{"formula": "Cu₂CdSiS₄", "sg": "I4̄2m", "xc": "r²SCAN + SOC", "Seebeck coefficient α at 900 K without doping [uV/K]": -550}
{"formula": "BiSbTe₃", "sg": "R3m", "xc": "HSE06 + SOC", "Seebeck coefficient α at room temperature without doping [uV/K]": 16, "Seebeck coefficient α at 600 K without doping [uV/K]": 19, "Seebeck coefficient α at 900 K without doping [uV/K]": 16}
{"formula": "YSc₃S₆", "sg": "P2₁/m", "xc": "r²SCAN + SOC", "remark": "The undoped crystal's own electrons and holes change the coefficient by 10 μV/K or more up to 10¹⁸ per cm³ at 900 K, and the second set's often at heavier doping and lower temperature too. Those values hang on the gap, and on giving electrons and holes the same relaxation time. r2SCAN usually makes a gap too narrow. HSE06 gives these bands a gap of 1.55 eV", "intrinsic Seebeck coefficient along the direction of highest electrical conductivity at 600 K [uV/K]": 656, "intrinsic Seebeck coefficient along the direction of highest electrical conductivity at 900 K [uV/K]": 443, "intrinsic S at T = 600 K along the principal axis with the second-largest σ [uV/K]": -469, "intrinsic S at T = 900 K along the principal axis with the second-largest σ [uV/K]": -324, "zero-doping Seebeck coefficient at 900 K in the third most conductive principal direction [uV/K]": 106}
{"formula": "Hf₂Ni₂GaBi", "sg": "I4̄2d", "xc": "r²SCAN + SOC", "remark": "The undoped crystal's own electrons and holes change the coefficient by 10 μV/K or more up to 10¹⁹ per cm³ at 600 K and up to 10²⁰ at 900 K, and the second set's often at heavier doping and lower temperature too. Those values, of which some even have their sign reversed, hang on the gap, and on giving electrons and holes the same relaxation time. HSE06 gives these bands a gap of 0.42 eV", "undoped a-axis Seebeck coefficient at room temperature [uV/K]": -318, "undoped a-axis Seebeck coefficient at 600 K [uV/K]": -145, "undoped a-axis Seebeck coefficient at 900 K [uV/K]": -115, "intrinsic Scc(300 K) [uV/K]": 160, "intrinsic Scc(600 K) [uV/K]": -20, "intrinsic Scc(900 K) [uV/K]": -50}